Calculated properties

Fr2I6KTb (Fm-3m, No. 225) was studied in r²SCAN+rVV10 shifted to the HSE06 gap, where its energy at which direct absorption first reaches 10 per micrometre equals 4.66 eV, its coefficient of direct absorption for 589 nm light equals 0.00 per μm and its theoretical maximum power conversion efficiency of a 0.5 μm thick solar cell from direct absorption equals 0.0 %.
FeIr2 (Cmmm, No. 65) was studied in DFT (r2SCAN), where its maximum magnetic moment on an individual atom equals 3.20 μB, its μ_0M_s equals 0.00 T, its magnitude of the spin polarisation of the Fermi-level density of states equals 0.00 % and its lowest energy among non-FM spin configurations, referenced to FM equals -69 meV per magnetic atom.
Within DFT (r2SCAN), As2NaPd5 (Immm, No. 71) is found to have an imaginary dielectric function ε2 (interband only) at 0.5 eV of 68, an imaginary dielectric function ε2 (interband only) at 0.75 eV of 30, an imaginary dielectric function ε2 (interband only) at 1 eV of 28, an imaginary dielectric function ε2 (interband only) at 1.25 eV of 22, an imaginary dielectric function ε2 (interband only) at 1.5 eV of 20 and an imaginary dielectric function ε2 (interband only) at 2 eV of 14.
Within DFT (r2SCAN), Sb3SiTi5 (P6_3/mcm, No. 193) is found to have a calculated Eg of 0.0 eV.